Crystal	Space group	System	Functional	Remark	Result
Nb$_{2}$NiTe$_{6}$	C2/m	-	r2SCAN+rVV10	-	real part of the dielectric function at 633 nm 7.5; dielectric loss factor ε″ at 633 nm wavelength 14
Si/Ge$_{0.4375}$Si$_{0.5625}$ heterojunction on Si$_{0.75}$Ge$_{0.25}$(001)	-	-	HSE06+SOC	-	ΔE$_{c}$ (second layer relative to the first layer) 0.307 eV; ΔE$_{v}$ (first layer relative to the second layer) -0.333 eV; calculated energy gap of the first layer 0.961 eV; calculated energy gap of the second layer 0.936 eV
EuGe$_{2}$	Cmmm	-	DFT (r2SCAN)	-	CIELAB lightness L* 78; a* value -1; b* 3; C*$_{ab}$ 4
NiAuAgIn	F$\bar{4}$3m	-	LAK	-	electronic DOS in a window of about ±0.2 eV centered on the Fermi energy 0.406 states/eV per atom; mean Fermi velocity ⟨v$_{F}$⟩ 9.004 10⁵ m/s
CaLa$_{2}$Ru$_{6}$P$_{6}$	Immm	-	DFT (r2SCAN)	-	interband ε$_{2}$ at 0.5 eV 33; interband ε$_{2}$ at 0.75 eV 19; interband ε$_{2}$ at 1 eV 16; interband ε$_{2}$ at 1.25 eV 16; interband ε$_{2}$ at 1.5 eV 14; interband ε$_{2}$ at 2 eV 14
CdZnSi$_{2}$P$_{4}$	I$\bar{4}$	$\mathrm{In_{Cd}}$	r2SCAN with HSE06 band edges	-	(0/+) donor level above the valence band 2.09 eV; donor ionization energy (0/+) 0.04 eV
LuGaHfO$_{5}$	P2/m	-	DFT (r2SCAN)	-	density 7.75 g/cc; E$_{coh}$ per atom 6.71 eV atom⁻¹
Ba$_{4}$PI$_{2}$Br$_{3}$	Cm	-	DFT-PBEsol	-	Debye temperature from elastic constants 135.6 K
TlCaNdCl$_{6}$	P$\bar{3}$1c	-	r2SCAN+rVV10 shifted to the HSE06 gap	4f levels left out	optical absorption edge at 1 μm⁻¹ (direct transitions only) 5.41 eV; calculated blueshift of the absorption onset from the bandgap 0.25 eV; optical absorption edge at 10 μm⁻¹ (direct transitions only) 5.56 eV; optical absorption coefficient for vertical transitions at a wavelength of 589 nm 0.00 per μm; ideal solar cell efficiency η (thickness L = 0.5 μm, direct absorption) 0.0 %
diamond cubic Si	Fd-3m	Pt on Si's site next to interstitial O	hybrid DFT (HSE06)	-	E$_{bind}$ for p-type limit, E$_{F}$ = E$_{v}$ (energy cost of separating the pair) 0.28 eV; E$_{bind}$ for E$_{F}$ = E$_{v}$ + E$_{g}$/2 (energy cost of separating the pair) 0.64 eV; E$_{bind}$ for n-type limit, E$_{F}$ = E$_{c}$ (energy cost of separating the pair) 0.56 eV; E$_{bind}$ for neutral pair from neutral constituents (energy cost of separating the pair) 0.64 eV
Al$_{5}$C$_{3}$N	P6$_{3}$mc	under uniaxial strain of +1% in the [11$\bar{2}$0] direction	DFT (r2SCAN)	-	static relative permittivity 14.2
SrEuCd$_{2}$Pb$_{2}$	P3m1	-	hybrid DFT (HSE06)	-	calculated energy gap 0.00 eV